Simulation summary

We ran r²SCAN+rVV10 on Ag2PbMgCl6 (silver lead magnesium chloride) (R3) and found that its energy separation between the two highest valence bands is 0.00 eV.
We ran r²SCAN+rVV10 on BaCa3Se4 (P4/mmm) and found that its energy separation between the two highest valence bands is 0.00 eV.
We ran r²SCAN on CdSbAsO6 (P-31c) and found that its energy separation between the two highest valence bands is 0.00 eV.
We ran r²SCAN on Hg9As4O16 (R3c) and found that its energy separation between the two highest valence bands is 0.00 eV.
When Li3PmSm2Te6 (lithium promethium samarium telluride) (C2/m) is calculated with r²SCAN+rVV10, the energy separation between the two highest valence bands is 0.04 eV.
We ran r²SCAN on Li2Si2O5 (Ccc2) and found that its energy separation between the two highest valence bands is 0.00 eV.
When Bi3ReO8 (bismuth rhenium oxide) (I2_13) is calculated with r²SCAN, the energy separation between the two highest valence bands is 0.08 eV.
When AgIBr2 (C2/m) is calculated with r²SCAN+rVV10, the energy separation between the two highest valence bands is 0.44 eV.
When SrZr4N6 (strontium zirconium nitride) (Cmcm) is calculated with r²SCAN, the energy separation between the two highest valence bands is 0.00 eV.
When Ba2P2O7 (Pnma) is calculated with r²SCAN, the energy separation between the two highest valence bands is 0.00 eV.
We ran r²SCAN on Cs2Be3S4 (cesium beryllium sulfide) (Ibam) and found that its energy separation between the two highest valence bands is 0.03 eV.
We ran r²SCAN+rVV10 on InGaTe3 (indium gallium telluride) (Cc) and found that its energy separation between the two highest valence bands is 0.14 eV.
When Ca2P2Se6 (R-3) is calculated with r²SCAN+rVV10, the energy separation between the two highest valence bands is 0.02 eV.
We ran r²SCAN on KLiCd3O4 (potassium lithium cadmium oxide) (Cm) and found that its energy separation between the two highest valence bands is 0.01 eV.
When C22H20B2F8N4 (P-1) is calculated with r²SCAN+rVV10, the energy separation between the two highest valence bands is 0.22 eV.
When Na2AgAlP2 (sodium silver aluminum phosphide) (Ibam) is calculated with r²SCAN, the energy separation between the two highest valence bands is 0.37 eV.
When KHg2InF8 (P-1) is calculated with r²SCAN, the energy separation between the two highest valence bands is 0.01 eV.
We ran r²SCAN on WLi2SiN4 (I-4) and found that its energy separation between the two highest valence bands is 0.26 eV.
When Sr3W2O9 (strontium tungsten oxide) (C2/c) is calculated with r²SCAN, the energy separation between the two highest valence bands is 0.00 eV.
When Rb2SeBr4 (I4/mmm) is calculated with r²SCAN+rVV10, the energy separation between the two highest valence bands is 0.80 eV.
We ran r²SCAN on Ac2HgOsO8 (actinium mercury osmium oxide) (C2/m) and found that its energy separation between the two highest valence bands is 0.06 eV.
When Li3Tm2ScSe6 (lithium thulium scandium selenide) (C2/m) is calculated with r²SCAN, the energy separation between the two highest valence bands is 0.00 eV.
We ran r²SCAN on Bi2MgZrO6 (bismuth magnesium zirconium oxide) (R3) and found that its energy separation between the two highest valence bands is 0.01 eV.
When MgSeO3·6H2O (R3) is calculated with r²SCAN+rVV10, the energy separation between the two highest valence bands is 0.41 eV.